According to MACE-MPA-0+D3(BJ) (machine-learned potential), AsITe (space group P2₁/m, #11) has a cell volume V (6 atoms) of 192.2 Å³.
At the r2SCAN+rVV10 level, HfSiTe4 (space group C2/m) shows a unit cell volume of 779.8 Å³ and a number of atoms in the cell of 24.
According to DFT-PBEsol, ordered Cd₀.₅Zn₀.₅SiSb₀.₅P₁.₅ (space group P1, #1) has a unit cell volume (8 atoms) of 173.3 Å³.
At the PET-OMat-S (machine-learned potential) level, InPbSb₂ (space group R3̄m, #166) shows a unit cell volume (hexagonal axes) of 368.8 Å³ and a number of formula units Z of 3.
According to PET-OMat-S (machine-learned potential), BaAgSn (space group Imm2) has a cell volume (12 atoms) of 372.5 Å³.
At the DFT (r2SCAN) level, Ca4Bi2AsPO12 (space group Cm) shows a conventional cell volume of 579.2 Å³ and a number of atoms in the cell of 40.
According to DFT-PBEsol, Cd₂SeTe (space group P6̄m2, #187) has a cell volume of 100.2 Å³, a number of formula units Z of 1 and a volume per atom of 25.04 Å³.
At the r2SCAN+U level, Ca₂CoHfO₆ (space group P2₁/c, #14) shows a unit-cell volume (20 atoms) of 226.2 Å³ and a volume per atom of 11.31 Å³.